Simulation summary

Formula & Functional & Shortest distance across the interface [Å] \\
\hline
monoclinic HfS3(001) deposited on cubic Si(100) & r2SCAN+rVV10 & 2.14 \\